Calculated properties

[r²SCAN+U] rhombohedral Rb3Cr4F12 [R-3]: cell volume V (hexagonal axes, Z = 3) = 848.7 Å³
[GGA-PBE] rhombohedral CeY [R-3m]: cell volume (hexagonal axes) = 185.1 Å³, number of atoms in the cell = 6
[r²SCAN] monoclinic Bi5CuS8 [C2]: cell volume (28 atoms) = 693.3 Å³, volume per atom = 24.76 Å³
[PET-OMat-S (machine-learned potential)] tetragonal GePb2C2Sn [I-4m2]: conventional cell volume = 271.5 Å³, number of formula units Z = 2
[r²SCAN+D4] monoclinic AlInGa2Zn2O8 [C2/m]: volume of the conventional unit cell = 296.6 Å³, number of formula units Z = 2, volume per atom = 10.59 Å³
[GGA-PBEsol] beta-PbF2: cell volume V = 204.6 Å³, number of formula units Z = 4
[PET-OMat-S (machine-learned potential)] trigonal NbMoSi2C4 [P3m1]: cell volume = 192.6 Å³, number of formula units Z = 2, volume per atom = 12.04 Å³
[r²SCAN] 3C-GaP: conventional cell volume = 162.1 Å³, number of formula units Z = 4
[r²SCAN] cubic Ta2Co3Rh3 [Im-3m]: cell volume (32 atoms) = 428.5 Å³, volume per atom = 13.39 Å³
[r²SCAN] tetragonal CuMg2AlTe4 [I-42m]: cell volume V (16 atoms) = 487.8 Å³
[r²SCAN] tetragonal SmPtSi3 [I4mm]: volume of the unit cell = 176.4 Å³, number of formula units Z = 2, volume per atom = 17.64 Å³
[PBE+D3(BJ)] monoclinic Sn2S3Se [Pm]: cell volume = 139.2 Å³, number of formula units Z = 1
[GGA-PBEsol] cubic Li2AuGe [F-43m]: cell volume = 232.0 Å³, number of formula units Z = 4
[r²SCAN+rVV10] TlLa2CuTe4 [Cmcm]: cell volume (Z = 4) = 1078 Å³, volume per atom = 33.70 Å³
[SevenNet-l3i5 (machine-learned potential)] trigonal NiAuIn [P3m1]: cell volume (12 atoms) = 206.6 Å³
[GGA-PBE] hexagonal Sr3GaN3 [P6_3/m]: volume of the unit cell (14 atoms) = 273.1 Å³
[GGA-PBEsol] LuCuAsI [P3m1]: volume of the unit cell (4 atoms) = 104.2 Å³
[PBE+D3] 4H-SnS2 [P63mc]: cell volume (Z = 2) = 139.7 Å³
[r²SCAN] rhombohedral La6TcO12 [R-3]: cell volume (hexagonal axes) = 910.3 Å³, number of formula units Z = 3
[r²SCAN+rVV10] SrCdInBr5 [C2/c]: conventional cell volume = 1162 Å³, number of atoms in the cell = 32, volume per atom = 36.31 Å³
[r²SCAN+rVV10] Cs2TlInI6 [Fm-3m]: cell volume V (Z = 4) = 1856 Å³
[r²SCAN] hexagonal Nb4GeC2Sb [P-6m2]: volume of the conventional unit cell = 121.2 Å³, number of atoms in the cell = 8
[PET-MAD-S 1.6 (machine-learned potential)] cubic MgLaAgIn [F-43m]: volume of the conventional unit cell (16 atoms) = 398.2 Å³, volume per atom = 24.89 Å³
[r²SCAN] cubic RaSi2S5 [Fd-3m]: unit cell volume = 3392 Å³, number of atoms in the cell = 128, volume per atom = 26.50 Å³
[r²SCAN+rVV10] orthorhombic Li4SnS4 [I222]: volume of the conventional unit cell = 1084 Å³, number of formula units Z = 6
[GGA-PBEsol] rhombohedral TaSi4C5 [R3m]: volume of the conventional unit cell (hexagonal axes, 30 atoms) = 332.1 Å³, volume per atom = 11.07 Å³
[r²SCAN] monoclinic Li4Ca2MgSi2N6 [C2/m]: cell volume V (30 atoms) = 320.4 Å³
[r²SCAN] tetragonal TiVCo4Si2 [P4/mmm]: volume of the conventional unit cell (8 atoms) = 91.36 Å³
[GGA-PBEsol] GaInSb2 [Ima2]: volume of the unit cell = 1010 Å³, number of atoms in the cell = 32
[r²SCAN+D4] hexagonal GeSb4Te7: unit cell volume (Z = 1) = 382.8 Å³
[HISS+SOC] Ti4MnCo [Cmmm]: unit cell volume = 168.9 Å³, number of atoms in the cell = 12
[GGA-PBEsol] orthorhombic InAl3AsSb3 [Amm2]: unit cell volume = 462.9 Å³, number of atoms in the cell = 16, volume per atom = 28.93 Å³